Computed values

Ag₄ZnIn₂ intermetallic (C2/m) by r2SCAN meta-GGA -> unscreened Drude plasma frequency ħω_p 6.79 eV, lowest unscreened intraband plasma energy over electric-field directions 5.63 eV, energy of the lowest-lying plasmon 10.22 eV, Q_LSP (−ε′/ε″) at 633 nm 1.0, percentage of solar radiation absorbed by an opaque slab 21 %, luminous transmittance T_lum for a 10 nm thin film 21 %